DFT results

Cs2Rb2OAt2 (I4/mmm), (100) surface, 14.2 Å film
functional: optB86b-vdW
remark: doubtful: it includes the strain energy of another functional's geometry
surface formation energy: 0.24 J m⁻²

ZnMoN2 (P63/mmc)
functional: DFT-r2SCAN
rigidity modulus: 121 GPa
E: 317 GPa
Poisson's ratio: 0.31
crystal density: 8.05 g/cm^3
hydrostatic bulk modulus: 275 GPa
A^U: 1.3

C7H4Cl2O (P2_1), biaxial ε∥ = +3%, (001) plane
functional: rVV10
orientationally averaged effective hole mass (harmonic average): 2.909 m₀
strain energy: 1.222 meV/atom
average in-plane normal stress (+ tensile, − compressive): 0.477 GPa

AgMg2InS4 (Cm)
functional: DFT-r2SCAN
volume per atom: 23.5 Å³ per atom

SrCaHf2O6 (Pmc2_1)
functional: DFT-r2SCAN
remark: signs depend on the cell's orientation
electronic part of the linear electro-optic coefficient r51: 0.06 pm/V
electronic part of the linear electro-optic coefficient r13: 0.06 pm/V
electronic part of the linear electro-optic coefficient r42: 0.00 pm/V
electronic part of the linear electro-optic coefficient r23: 0.00 pm/V
electronic part of the linear electro-optic coefficient r33: 0.02 pm/V

Zr3N2 (R-3c)
functional: DFT-r2SCAN
CIELAB lightness L*: 70
redness (a*): 5
yellowness (b*): 0.00
CIELAB chroma: 5

La3Si3Cl2 (C2/m)
functional: HSE06 + SOC
electrical conductivity per relaxation time σ/τ of the undoped material in its most conductive direction at 300 K: 200 ×10¹⁸ per Ω m s
electrical conductivity per relaxation time σ/τ of the undoped material in its most conductive direction at 600 K: 200 ×10¹⁸ per Ω m s
electrical conductivity per relaxation time σ/τ of the undoped material in its most conductive direction at 900 K: 200 ×10¹⁸ per Ω m s
relaxation-time-normalized conductivity at 300 K (undoped, second-highest principal value): 44 ×10¹⁸ per Ω m s
relaxation-time-normalized conductivity at 600 K (undoped, second-highest principal value): 44 ×10¹⁸ per Ω m s
relaxation-time-normalized conductivity at 900 K (undoped, second-highest principal value): 44 ×10¹⁸ per Ω m s

SrHfBi3 (Pbcm)
functional: r2SCAN+rVV10
total DOS at the Fermi energy calculated with SOC: 0.52 per eV per atom

Na3N (Pm-3m)
functional: DFT-HSE06
calculated Eg: 0.00 eV

SnGePb10 (P3m1)
functional: DFT-HSE06
calculated Eg: 0.00 eV

TiNi6Bi (P4/mmm)
functional: DFT-r2SCAN
volume per atom: 12.5 Å³ per atom

BaMnSnSe4 (Fdd2)
functional: r2SCAN+rVV10
energy separation to the next valence band of the same spin: 0.00 eV